Computed values

At the PBEsol+DMFT level, stannite-type InMn2CuSe4 (I-42m) (uniaxial [110] strain of -0.5%) shows a largest lasting moment of a d shell in the paramagnet of 4.808 μB and a largest instantaneous moment of a d shell of 4.828 μB.
According to PBEsol+DMFT, orthorhombic NiHfZrSi3 (Amm2) has a largest lasting moment of a d shell in the paramagnet of 0.073 μB, a largest instantaneous moment of a d shell of 1.026 μB and a mass enhancement of the quasiparticles of 1.091.
According to PBEsol+DMFT, tetragonal AgNiPt4(101) surface (P4/mmm) (film 8.0 angstroms in thickness) has a largest lasting moment of a d shell in the paramagnet of 0.713 μB and a largest instantaneous moment of a d shell of 1.078 μB.
According to PBEsol+DMFT, Na substituting for Nb in cubic perovskite BaNbO3 (Pm-3m) (1 in 8) has a largest lasting moment of a d shell in the paramagnet of 0.183 μB and a largest instantaneous moment of a d shell of 1.434 μB.
At the PBEsol+DMFT level, trigonal MnMg3N3 (P3) shows a largest lasting moment of a d shell in the paramagnet of 2.129 μB and a largest instantaneous moment of a d shell of 2.548 μB.
According to PBEsol+DMFT, Mn4Fe2AlGa (Pmmm) (1 + 1 superlattice) has a largest lasting moment of a d shell in the paramagnet of 2.016 μB and a largest instantaneous moment of a d shell of 2.704 μB.
According to PBEsol+DMFT, a (001)-oriented slab of Co3Fe4 (approximately 10 Å thick, {100} in cubic notation, with manganese replacing the outermost iron) has a largest lasting moment of a d shell in the paramagnet of 3.873 μB and a largest instantaneous moment of a d shell of 3.966 μB.
At the PBEsol+DMFT level, monoclinic VMg5O6 (C2/m) shows a largest lasting moment of a d shell in the paramagnet of 2.922 μB and a largest instantaneous moment of a d shell of 2.993 μB.
According to PBEsol+DMFT, RbCrS2O8 (P-3) (+1.2% shear strain between [0001] and [1-100]) has a largest lasting moment of a d shell in the paramagnet of 2.939 μB and a largest instantaneous moment of a d shell of 3.072 μB.
According to PBEsol+DMFT, hexagonal V3WS4Te4 (P-6m2) has a largest lasting moment of a d shell in the paramagnet of 0.798 μB, a largest instantaneous moment of a d shell of 2.026 μB and a mass enhancement of the quasiparticles of 1.565.
According to PBEsol+DMFT, trigonal Ni6PdSi4 (P3m1) (using the PdNi6Ge4 cell parameters) has a largest lasting moment of a d shell in the paramagnet of 0.144 μB, a largest instantaneous moment of a d shell of 1.020 μB and a mass enhancement of the quasiparticles of 1.379.
According to PBEsol+DMFT, PdGeS4 (P2/m) (at 4 GPa) has a largest lasting moment of a d shell in the paramagnet of 0.034 μB, a largest instantaneous moment of a d shell of 0.995 μB and a mass enhancement of the quasiparticles of 1.015.